{"compound": "Hf2Ta5Ag", "space_group": "P4/mmm", "method": "DFT-r2SCAN", "cell volume (8 atoms) [Å³]": 151.2}
{"compound": "TiIrAl4", "space_group": "Cmmm", "method": "DFT-r2SCAN", "cell volume [Å³]": 220.2, "number of atoms in the cell": 12, "volume per atom [Å³]": 18.35}
{"compound": "InSi₁₈As₆", "space_group": "P3̄1m, #162", "method": "DFT-r2SCAN", "cell volume (25 atoms) [Å³]": 573.0}
{"compound": "TmPdSb", "space_group": "F-43m", "method": "HSE12", "remark": "doubtful: the cells may be in different spin or electronic states, so their differences needn't come from the stated change", "cell volume [Å³]": 279.0, "number of formula units Z": 4}
{"compound": "La2Cu2O5", "space_group": "P42/m", "method": "DFT-r2SCAN", "cell volume [Å³]": 244.4, "number of atoms in the cell": 18, "volume per atom [Å³]": 13.58}
{"compound": "PtY₂Se₄", "space_group": "P1̄, #2", "method": "r2SCAN+rVV10", "cell volume [Å³]": 169.3, "number of atoms in the cell": 7, "volume per atom [Å³]": 24.19}
{"compound": "Sr2Ag3US6", "space_group": "C2/m", "method": "DFT-r2SCAN", "cell volume (24 atoms) [Å³]": 566.2}
{"compound": "FeCr₇V", "space_group": "Fmm2, #42", "method": "DFT-PBEsol", "cell volume (Z = 4) [Å³]": 403.4}
{"compound": "Cs2LiNiF6", "space_group": "C2/m", "method": "r2SCAN+U", "cell volume (20 atoms) [Å³]": 332.2}
{"compound": "Sn₅C₂Si₃", "space_group": "R3m, #160", "method": "DFT-HSE06", "cell volume (hexagonal axes, 30 atoms) [Å³]": 688.5}
{"compound": "PtPd₅V₂", "space_group": "I4/mmm, #139", "method": "SevenNet-0 (machine-learned potential)", "cell volume (16 atoms) [Å³]": 238.1}
{"compound": "Cs2AgInI6", "space_group": "Fm-3m", "method": "PBE+D3(BJ)", "cell volume [Å³]": 1662, "number of atoms in the cell": 40}
{"compound": "CuBaSb", "space_group": "P6̄m2, #187", "method": "DFT-PBEsol", "cell volume [Å³]": 84.07, "number of atoms in the cell": 3, "volume per atom [Å³]": 28.02}
{"compound": "MnCuKS₂", "space_group": "I4̄m2, #119", "method": "MACE-MPA-0 (machine-learned potential)", "cell volume [Å³]": 216.9, "number of formula units Z": 2}
{"compound": "MgF₂", "space_group": "P3̄1m, #162", "method": "HSEsol", "cell volume (9 atoms) [Å³]": 94.50}
{"compound": "GaInSe₃", "space_group": "R32, #155", "method": "DFT-PBEsol", "cell volume (hexagonal axes) [Å³]": 699.9, "number of formula units Z": 6}